When monoclinic Rb2NaAsO4 (P2_1/m) is calculated with r²SCAN, the electrons per atom (filled shells, Rb 4p) is 6.0, the band centre from the valence band top (filled shells, Rb 4p) is -9.08 eV, the electrons per atom (filled shells, As 4s) is 0.5, the band centre from the valence band top (filled shells, As 4s) is -7.21 eV, the electrons per atom (filled shells, As 4p) is 1.2 and the band centre from the valence band top (filled shells, As 4p) is -3.75 eV. When cubic HfZrMnIr (F-43m) is calculated with r²SCAN, the electrons per atom (filled shells, Hf 5d) is 3.0, the band centre from the Fermi level (filled shells, Hf 5d) is -2.99 eV, the electrons per atom (filled shells, Zr 4d) is 3.1, the band centre from the Fermi level (filled shells, Zr 4d) is -3.00 eV, the electrons per atom (filled shells, Mn 3d) is 6.0 and the band centre from the Fermi level (filled shells, Mn 3d) is -1.45 eV. When LuFe4Ge2 (Pnnm) is calculated with r²SCAN, the electrons per atom (filled shells, Lu 5d) is 2.4, the band centre from the Fermi level (filled shells, Lu 5d) is -2.83 eV, the electrons per atom (filled shells, Lu 4f) is 14, the band centre from the Fermi level (filled shells, Lu 4f) is -4.74 eV, the electrons per atom (filled shells, Fe 3d) is 6.8 and the band centre from the Fermi level (filled shells, Fe 3d) is -2.45 eV. When monoclinic Ba2NpSnS6 (P2_1/c) is calculated with r²SCAN+rVV10, the electrons per atom (filled shells, Ba 5p) is 6.0, the band centre from the valence band top (filled shells, Ba 5p) is -12.13 eV, the electrons per atom (filled shells, Np 6d) is 2.5, the electrons per atom (filled shells, Np 5f) is 4.0, the band centre from the valence band top (filled shells, Np 5f) is -0.79 eV and the electrons per atom (filled shells, Sn 5s) is 1.1. When orthorhombic ScNiSn (Pnma) is calculated with r²SCAN, the electrons per atom (filled shells, Sc 3d) is 1.9, the band centre from the Fermi level (filled shells, Sc 3d) is -1.97 eV, the electrons per atom (filled shells, Ni 3d) is 8.9, the band centre from the Fermi level (filled shells, Ni 3d) is -1.89 eV, the electrons per atom (filled shells, Sn 5s) is 1.4 and the band centre from the Fermi level (filled shells, Sn 5s) is -8.08 eV. We ran r²SCAN on rhombohedral Ca2YZn9 (R-3m) and found that its electrons per atom (filled shells, Y 4d) is 2.8, its band centre from the Fermi level (filled shells, Y 4d) is -2.06 eV, its electrons per atom (filled shells, Zn 3d) is 10 and its band centre from the Fermi level (filled shells, Zn 3d) is -7.52 eV. We ran r²SCAN on hexagonal LaCd3P3 (P6_3/mmc) and found that its electrons per atom (filled shells, La 5d) is 2.0, its electrons per atom (filled shells, La 4f) is 0.2, its band centre from the valence band top (filled shells, La 4f) is -1.80 eV, its electrons per atom (filled shells, Cd 4d) is 10, its band centre from the valence band top (filled shells, Cd 4d) is -8.90 eV and its electrons per atom (filled shells, P 3p) is 4.4. We ran r²SCAN on tetragonal Sc5Sn2As (I4/mcm) and found that its electrons per atom (filled shells, Sc 3d) is 1.9, its band centre from the Fermi level (filled shells, Sc 3d) is -1.52 eV, its electrons per atom (filled shells, Sn 5s) is 1.4, its band centre from the Fermi level (filled shells, Sn 5s) is -7.91 eV, its electrons per atom (filled shells, Sn 5p) is 3.3 and its band centre from the Fermi level (filled shells, Sn 5p) is -2.61 eV. We ran r²SCAN+U+rVV10 on triclinic KFe2PdI8 (P-1) and found that its electrons per atom (filled shells, I 5p) is 5.4 and its band centre from the valence band top (filled shells, I 5p) is -1.96 eV. When tetragonal BaMnGe (P4/nmm) is calculated with r²SCAN, the electrons per atom (filled shells, Ba 5p) is 6.0, the band centre from the Fermi level (filled shells, Ba 5p) is -14.05 eV, the electrons per atom (filled shells, Mn 3d) is 5.5, the band centre from the Fermi level (filled shells, Mn 3d) is -3.38 eV, the electrons per atom (filled shells, Ge 4s) is 1.7 and the band centre from the Fermi level (filled shells, Ge 4s) is -8.22 eV. When ZnSn2Br6 (C2/c) is calculated with r²SCAN+rVV10, the electrons per atom (filled shells, Zn 3d) is 10, the band centre from the valence band top (filled shells, Zn 3d) is -6.40 eV, the electrons per atom (filled shells, Sn 5s) is 1.9, the band centre from the valence band top (filled shells, Sn 5s) is -5.12 eV, the electrons per atom (filled shells, Sn 5p) is 1.5 and the electrons per atom (filled shells, Br 4p) is 5.4. When triclinic C20H26N4O6 (P-1) is calculated with r²SCAN+rVV10, the electrons per atom (filled shells, C 2p) is 2.7, the band centre from the valence band top (filled shells, C 2p) is -4.58 eV, the electrons per atom (filled shells, H 1s) is 0.7, the band centre from the valence band top (filled shells, H 1s) is -5.23 eV, the electrons per atom (filled shells, O 2p) is 4.7 and the band centre from the valence band top (filled shells, O 2p) is -3.03 eV. When monoclinic KBC3F5 (P2_1/c) is calculated with r²SCAN, the electrons per atom (filled shells, K 3p) is 6.0, the band centre from the valence band top (filled shells, K 3p) is -11.85 eV, the electrons per atom (filled shells, B 2p) is 1.0, the band centre from the valence band top (filled shells, B 2p) is -5.93 eV, the electrons per atom (filled shells, C 2p) is 2.5 and the band centre from the valence band top (filled shells, C 2p) is -4.81 eV. We ran r²SCAN+U on orthorhombic Li2Mn3SnO8 (Cmc2_1) and found that its electrons per atom (filled shells, Mn 3d) is 4.9, its band centre from the valence band top (filled shells, Mn 3d) is -4.19 eV, its electrons per atom (filled shells, Sn 5s) is 0.6, its band centre from the valence band top (filled shells, Sn 5s) is -7.28 eV, its electrons per atom (filled shells, Sn 5p) is 0.9 and its band centre from the valence band top (filled shells, Sn 5p) is -4.92 eV. We ran r²SCAN on monoclinic CmIrO4 (P2_1/c) and found that its electrons per atom (filled shells, O 2p) is 4.8 and its band centre from the Fermi level (filled shells, O 2p) is -3.97 eV. We ran r²SCAN on tetragonal MoNi14Ga (P4/mmm) and found that its electrons per atom (filled shells, Mo 4d) is 5.4, its band centre from the Fermi level (filled shells, Mo 4d) is -3.55 eV, its electrons per atom (filled shells, Ni 3d) is 8.8, its band centre from the Fermi level (filled shells, Ni 3d) is -2.23 eV, its electrons per atom (filled shells, Ga 4s) is 1.3 and its band centre from the Fermi level (filled shells, Ga 4s) is -8.06 eV. We ran r²SCAN+rVV10 on monoclinic Tl2Zr2S5 (C2/c) and found that its electrons per atom (filled shells, Tl 6s) is 1.9, its band centre from the valence band top (filled shells, Tl 6s) is -3.86 eV, its electrons per atom (filled shells, Tl 6p) is 0.9, its electrons per atom (filled shells, Zr 4d) is 2.6, its electrons per atom (filled shells, S 3p) is 4.6 and its band centre from the valence band top (filled shells, S 3p) is -2.13 eV. We ran r²SCAN+rVV10 on monoclinic Cs2CrPu2Se6 (C2/m) and found that its electrons per atom (filled shells, Cs 5p) is 6.0, its band centre from the Fermi level (filled shells, Cs 5p) is -9.12 eV, its electrons per atom (filled shells, Cr 3d) is 4.7, its band centre from the Fermi level (filled shells, Cr 3d) is -2.38 eV, its electrons per atom (filled shells, Pu 6d) is 2.2 and its electrons per atom (filled shells, Pu 5f) is 5.2. When orthorhombic Hf3AsN (Cmcm) is calculated with r²SCAN, the electrons per atom (filled shells, Hf 5d) is 2.9, the band centre from the Fermi level (filled shells, Hf 5d) is -2.85 eV, the electrons per atom (filled shells, As 4s) is 1.4, the band centre from the Fermi level (filled shells, As 4s) is -12.62 eV, the electrons per atom (filled shells, As 4p) is 3.6 and the band centre from the Fermi level (filled shells, As 4p) is -4.69 eV. We ran r²SCAN on Er6Co2Ga (Immm) and found that its electrons per atom (filled shells, Er 5d) is 2.1, its band centre from the Fermi level (filled shells, Er 5d) is -1.61 eV, its electrons per atom (filled shells, Co 3d) is 7.9, its band centre from the Fermi level (filled shells, Co 3d) is -1.79 eV, its electrons per atom (filled shells, Ga 4s) is 1.2 and its band centre from the Fermi level (filled shells, Ga 4s) is -6.23 eV. When YbRh6P4 (P-6) is calculated with r²SCAN, the electrons per atom (filled shells, Yb 5d) is 2.1, the electrons per atom (filled shells, Yb 4f) is 13.6, the band centre from the Fermi level (filled shells, Yb 4f) is -0.62 eV, the electrons per atom (filled shells, Rh 4d) is 8.2, the band centre from the Fermi level (filled shells, Rh 4d) is -3.31 eV and the electrons per atom (filled shells, P 3p) is 3.4. When monoclinic TlAuCl2F2 (C2/c) is calculated with r²SCAN+rVV10, the electrons per atom (filled shells, Tl 6s) is 2.0, the band centre from the valence band top (filled shells, Tl 6s) is -2.30 eV, the electrons per atom (filled shells, Tl 6p) is 0.4, the band centre from the valence band top (filled shells, Tl 6p) is -2.71 eV, the electrons per atom (filled shells, Au 5d) is 8.8 and the band centre from the valence band top (filled shells, Au 5d) is -3.87 eV. We ran r²SCAN on cubic Y12Co6Bi (Im-3) and found that its electrons per atom (filled shells, Y 4d) is 2.1, its band centre from the Fermi level (filled shells, Y 4d) is -1.54 eV, its electrons per atom (filled shells, Co 3d) is 7.9, its band centre from the Fermi level (filled shells, Co 3d) is -1.80 eV, its electrons per atom (filled shells, Bi 6s) is 1.6 and its band centre from the Fermi level (filled shells, Bi 6s) is -11.34 eV. When Li4(OH)3I (P21/m) is calculated with r²SCAN, the electrons per atom (filled shells, O 2p) is 5.3, the band centre from the valence band top (filled shells, O 2p) is -2.02 eV, the electrons per atom (filled shells, H 1s) is 0.3, the band centre from the valence band top (filled shells, H 1s) is -4.69 eV, the electrons per atom (filled shells, I 5p) is 5.6 and the band centre from the valence band top (filled shells, I 5p) is -0.43 eV.